According to r2SCAN+rVV10, CrRbP₂Se₂S₅ (C2) has an E_hull of 5 meV atom⁻¹, an E_coh per atom of 3.62 eV per atom and a density of 3.13 g/cm3. According to DD-RSH-CAM, Te(Sb) in PtDySb (F-43m) (remark: further charges may be stable; 4f levels left out) has a (0/+) CTL above the VBM of 0.68 eV and a (0/+) CTL below the CBM of 0.00 eV. At the r2SCAN+rVV10 level, InCa₃Cs₄Cl₁₂ (Im-3m) shows an absolute value of eQV_zz/h at the calcium nucleus of 0.080 MHz, a highest zero-field quadrupole resonance frequency of the Ca nuclei of 0.017 MHz, an EFG tensor eigenvalue Vzz for In of -0.007 ×10²¹ V/m², an electric field gradient asymmetry η at the indium nucleus of 0.01, an absolute value of eQV_zz/h at the indium nucleus of 0.127 MHz and a highest zero-field quadrupole resonance frequency of the In nuclei of 0.021 MHz. At the MACE-MPA-0 (machine-learned potential) level, Cu₃Pt₂Co (Cmcm) shows a formation energy per atom of -0.05 eV per atom. According to r2SCAN with HSE06 band edges, Te on Sb's site in Na3SbO3 (I-43m) (in the growth that favours it most) has a defect formation energy at mid-gap of 1.89 eV. At the r2SCAN shifted to the HSE06 gap + SOC level, UK₂O₂S₂ (C2/m) shows a real part of the refractive index at 589 nm with the electric field 19° off the a axis of 1.94, a refractive index at 12° from [001] at a wavelength of 589 nm of 2.22 and an index of refraction for b-polarized light (589 nm) of 2.57. At the r2SCAN + SOC level, electrons in Nb₇TaLi₈O₂₄ (R3) shows a Seebeck coefficient (1e+18 cm⁻³ doping, 600 K) of -811 uV/K, a Seebeck coefficient (1e+19 cm⁻³ doping, 600 K) of -612 uV/K, a Seebeck coefficient (1e+20 cm⁻³ doping, 600 K) of -415 uV/K and a Seebeck coefficient (1e+21 cm⁻³ doping, 600 K) of -221 uV/K. According to GW (G0W0@r2SCAN), C₂F₃N (P2₁/c) (under 1.5 GPa pressure) has a theoretical lowest direct bandgap of 11.95 eV. According to r²SCAN, Al₃Dy₂Si₂ (C2/m) has an EFG tensor eigenvalue Vzz for Si of 2.01 ×10²¹ V/m² and an electric field gradient asymmetry η at the silicon nucleus of 0.61. At the r2SCAN+U level, Fe₂La₂RaO₇ (I4/mmm) shows a formation energy per atom of -2.84 eV per atom. According to r2SCAN+U, CsUP₂O₈ (C2/m) has an abs(m_spin) on U (SOC) of 0.82 Bohr magnetons and a total spin moment (SOC included) of 0.93 μB per formula unit. According to r²SCAN, Y2MgCo (P4/mmm) has an imaginary dielectric function ε2 (interband only) at 0.5 eV of 46, an imaginary dielectric function ε2 (interband only) at 0.75 eV of 52, an imaginary dielectric function ε2 (interband only) at 1 eV of 28, an imaginary dielectric function ε2 (interband only) at 1.25 eV of 22, an imaginary dielectric function ε2 (interband only) at 1.5 eV of 17 and an imaginary dielectric function ε2 (interband only) at 2 eV of 15.